First-principles data

PET-MAD-S 1.6+D3(BJ) (machine-learned potential) predicts that triclinic C₁₃H₆S₁₂ (P1̄) (remark: doubtful: it relaxed to a cell whose proportions differ from the given one's by over 8%) has a unit-cell volume (62 atoms) of 910.0 Å³.
r2SCAN gives orthorhombic Al1 Re1 Si3 W1 (Amm2) a unit-cell volume of 161.2 Å³ and a number of atoms in the cell of 12.
PBEsol predicts that tetragonal Ag4 Br4 S3 Sr4 Te1 (I4mm) has a unit-cell volume (32 atoms) of 790.7 Å³.
PBEsol gives tetragonal As1 Nb1 Zr1 (P4/nmm) a unit-cell volume of 107.4 Å³ and a number of formula units Z of 2.
HSE06 gives Zn5Se3Te2 (R3m) a unit-cell volume (hexagonal axes) of 763.6 Å³ and a number of formula units Z of 3.
PBEsol predicts that CuAu-I ordered InGaAs2 (P-4m2) has a unit-cell volume of 101.6 Å³ and a number of formula units Z of 1.
r²SCAN+D4 predicts that monoclinic Bi3 S6 Sb1 (C2/m) has a unit-cell volume (40 atoms) of 1073 Å³ and a volume per atom of 26.83 Å³.
r2SCAN predicts that cubic Ca1 La1 Pb6 (Fm3̄m) has a unit-cell volume of 960.3 Å³ and a number of atoms in the cell of 32.
r2SCAN predicts that tetragonal La2 Li1 Rh2 (P4/mbm) has a unit-cell volume of 230.7 Å³ and a number of atoms in the cell of 10.
HSE06 predicts that hexagonal Mg2 Zn6 Zr1 (P6/mmm) has a unit-cell volume (9 atoms) of 154.7 Å³.
rVV10 gives trigonal Pd4 S7 Se1 (P3m1) a unit-cell volume of 223.4 Å³, a number of formula units Z of 1 and a volume per atom of 18.62 Å³.
r2SCAN gives Cu3Au-type Ni₃Sn a unit-cell volume (Z = 1) of 50.17 Å³.
r2SCAN gives orthorhombic Ga1 Na1 Te2 (Cmc2₁) a unit-cell volume of 516.6 Å³ and a number of atoms in the cell of 16.
SevenNet-l3i5 (machine-learned potential) gives Al4SbAs3 (Amm2) a unit-cell volume of 407.5 Å³, a number of formula units Z of 2 and a volume per atom of 25.47 Å³.
r²SCAN+rVV10 gives hexagonal As1 Cu7 (P6̄m2) a unit-cell volume (Z = 1) of 95.28 Å³ and a volume per atom of 11.91 Å³.
r2SCAN predicts that GaAlP2 (P-4m2) has a unit-cell volume of 81.48 Å³ and a number of formula units Z of 1.
r2SCAN predicts that tetragonal Ag1 Ba1 Hf1 K1 S4 (P4̄2c) has a unit-cell volume (16 atoms) of 443.6 Å³.
HSE06 predicts that triclinic Al1 Cu2 In1 S3 Te1 (P1) has a unit-cell volume of 176.4 Å³ and a number of formula units Z of 1.
WC gives trigonal Ca1 Pb2 S3 (P3̄m1) a unit-cell volume of 150.5 Å³, a number of formula units Z of 1 and a volume per atom of 25.09 Å³.
PBE predicts that tetragonal Ba2 O9 Sr1 Ti3 (P4mm) has a unit-cell volume of 196.6 Å³ and a number of atoms in the cell of 15.
PET-MAD-S 1.6+D3(BJ) (machine-learned potential) predicts that tetragonal F6 Fr3 Sc1 (I4/m) has a unit-cell volume of 477.2 Å³ and a number of atoms in the cell of 20.
r²SCANh predicts that double perovskite Cs₂TlAgBr₆ has a unit-cell volume (40 atoms) of 1380 Å³.
PBEsol gives monoclinic Co1 Ni6 Rh1 Ru8 (Cm) a unit-cell volume of 390.4 Å³ and a number of atoms in the cell of 32.
vdW-DF3-opt2 gives hexagonal Si1 Ta1 (P6̄m2) a unit-cell volume of 31.91 Å³ and a number of atoms in the cell of 2.